DFT results

compound  symmetry  case  functional  remark  result
Sr5V3O12F  No. 176  Gd-for-Sr substitution (Gd(Sr)), 6h site at (0.01, 0.25, 0.25)  r²SCAN with HSE06 band edges  further charges may be stable  zero phonon line (hole capture at charge 0) 4.58 eV; relaxation energy (hole capture at charge 0) 0.57 eV; mean phonon energy (hole capture at charge 0) 81 meV; emission peak if radiative (hole capture at charge 0) 4.00 eV
HBO2  Pna21  -  DFT (r2SCAN)  -  hydrostatic piezoelectric coefficient 6.4 pC/N; least principal strain coefficient in a field along the polar axis -10.5 pC/N; largest piezoelectric shear coefficient 22.3 pC/N; largest coupling of a shear thickness vibration 26.7 %; sensing figure of a clamped film 15.2 GV/m
Y2MoO6  No. 15  F in an interstitial position (F(i))  r²SCAN, against HSE06's band edges  -  defect's donor level, below the conduction-band bottom 2.06 eV; defect's acceptor level, above the valence-band top 1.36 eV; defect's deepest level, from the nearer band edge 1.36 eV
MnHPO3  No. 14  -  r²SCAN+U  -  electron density of states mass 5.9 m_e; effective density of conduction states at 300 K 3.6e+20 per cm³; distance to the next conduction band of its spin 0.04 eV; hole mass 33 m_e; hole density of states mass 14 m_e; effective density of valence states at 300 K 1.4e+21 per cm³
monoclinic GeAs  -  -  r²SCAN+rVV10  -  hole density of states mass 1.1 m_e; effective density of valence states at 300 K 2.8e+19 per cm³; distance to the next valence band 0.32 eV
C11H19Cl2NO3RuS2  No. 2  -  r²SCAN+rVV10  -  mean Bader basin volume (N) 11.8 Å³; mean Bader basin volume (H) 6.1 Å³; mean Bader basin volume (Ru) 13.5 Å³; mean Bader basin volume (C) 10.4 Å³; mean Bader basin volume (O) 16.8 Å³; mean Bader basin volume (S) 10.6 Å³
Ag3PS3  No. 15  -  DFT (r2SCAN)  -  energy of formation -0.20 eV/atom
Sc8IrCu2  C2/m  -  DFT (r2SCAN)  -  volume 20.2 Å³/atom
SmCuAl  No. 189  -  DFT (r2SCAN)  -  plasma frequency 3.03 eV; rms Fermi velocity 3.21 ×10⁵ m/s; resistivity times mean free path 19.2 ×10⁻¹⁶ Ω m²; lowest plasma frequency 2.67 eV; highest plasma frequency 3.65 eV; resistivity times mean free path along best axis 13.2 ×10⁻¹⁶ Ω m²
CsMnBr3  No. 194  -  r²SCAN+SOC  -  magnetic anisotropy constant -0.081 MJ/m³; magnetic anisotropy energy -0.081 meV per magnetic atom
PbSi3CGe3  No. 156  -  DFT-LDA  -  density of states within about 0.2 eV of the Fermi level 0.126 states/eV per atom
LaRu2RhGa4  No. 166  99Ru Mössbauer resonance  DFT (r2SCAN)  -  isomer shift against Ru metal (Ru) -0.50 mm/s; quadrupole coupling (Ru) 0.09 mm/s; field gradient Vzz (Ru) 1.11 ×10²¹ V/m²; field gradient's asymmetry (Ru) 0.00